Simulation summary

| crystal | symmetry | system | functional | remark | result |
|---|---|---|---|---|---|
| gallium fluoride | No. 167 | Ce_Ga, at the chemical potential limit most favorable to the defect | r2SCAN with HSE06 band edges | - | formation energy ΔE_f with the Fermi level at the center of the bandgap 0.70 eV |
| rutile germanium dioxide | No. 136 | Al_Ge | r2SCAN with HSE06 band edges | further charges may be stable | (-/0) charge transition level above the VBM 0.69 eV; (-/0) charge transition level below the CBM 3.05 eV |
| K₃TlNp₂O₉ | No. 164 | - | r²SCAN | - | electron effective mass for density of states calculations 1.6 mₑ; N_C (300 K) 5.2e+19 per cm³; ΔE to next CB (same spin) 0.29 eV; hole DOS effective mass 43 mₑ; valence band effective density of states N_v at 300 K 7.1e+21 per cm³; energy offset ΔE to the next same-spin valence band 0.27 eV |
| YSc₂Ag | No. 62 | - | r²SCAN | - | distance between the nearest scandium and silver atoms 2.79 angstrom; distance between the nearest yttrium and silver atoms 2.93 angstrom |
| Sc5Ni2Ge | I4/mcm | - | r²SCAN | - | real part of the dielectric constant at a wavelength of 633 nm -2.5; ε_2 at 633 nm 17 |
| CrGeAsO | Pmc21 | - | r²SCAN | - | Cr 3d projected DOS at the Fermi level (states/eV per Cr atom) 0.71; Ge 4s projected DOS at the Fermi level (states/eV per Ge atom) 0.071; Ge 4p projected DOS at the Fermi level (states/eV per Ge atom) 0.14; As 4s projected DOS at the Fermi level (states/eV per As atom) 0.023; As 4p projected DOS at the Fermi level (states/eV per As atom) 0.20; O 2p projected DOS at the Fermi level (states/eV per O atom) 0.15 |
| Lu₃AlO₆ | No. 36 | - | r2SCAN+rVV10 | - | shear modulus 79 GPa; elastic modulus 205 GPa |
| C₄H₆AgN₃ | No. 122 | - | r2SCAN+rVV10 shifted to the HSE06 gap | - | direct absorption onset at α = 1 μm⁻¹ 4.60 eV; calculated blueshift of the absorption onset from the bandgap 0.33 eV; direct absorption onset at α = 10 μm⁻¹ 4.79 eV; optical absorption coefficient for vertical transitions at a wavelength of 589 nm 0.00 per μm; η_max of an ideal 0.5 μm thick solar cell (direct transitions only) 0.0 % |